DFT results

r²SCAN0 gives Co<sub>2</sub>GeS<sub>4</sub> (I-42m, No. 121) (remark: doubtful: it relaxed to a cell whose proportions differ from the given one's by over 8%) a net moment of 0.00 μB/formula unit.
r²SCAN+rVV10 predicts that Ni<sub>2</sub>TeS (R3m, No. 160) has a magnetic moment per formula unit of 0.00 μB.
rev-vdW-DF2 predicts that SnV2S5Te (P3m1) (remark: another spin order may be lower) has a net magnetic moment of 1.36 μB/formula unit.
r²SCAN gives NaF (sodium fluoride) (F-43m, No. 216) a net magnetic moment of 0.00 μB/formula unit.
r²SCAN gives CaZnSiO<sub>4</sub>·H<sub>2</sub>O (Cc, No. 9) a total magnetic moment of 0.00 μB per formula unit.
r²SCAN+rVV10 gives MgCd2PI3 (Pm, No. 6) a total spin moment of 0.00 μB/formula unit.
r²SCAN predicts that V<sub>3</sub>Hf<sub>4</sub>Li<sub>2</sub>N<sub>9</sub> (C2/m, No. 12) has a total magnetic moment of 0.00 μB per formula unit.
r²SCAN-L gives CsCl-type iron monoaluminide (remark: in its own antiferromagnetic order) a total magnetic moment per formula unit of 0.00 μB.
r²SCAN predicts that AlBe<sub>2</sub>AgO<sub>4</sub> (P-3m1, No. 164) has a magnetic moment per formula unit of 0.00 μB.
r²SCAN predicts that ThNa<sub>2</sub>F<sub>6</sub> (P-3, No. 147) has a net moment per formula unit of 0.00 μB.
PW91 predicts that Ni<sub>2</sub>BaSb<sub>2</sub>O<sub>8</sub> (R3, No. 146) has a magnetic moment of 0.00 μB per formula unit.
r²SCAN predicts that Ir<sub>3</sub>Co<sub>2</sub>Fe<sub>3</sub> (R-3m, No. 166) has a total spin moment of 16.46 μB per formula unit.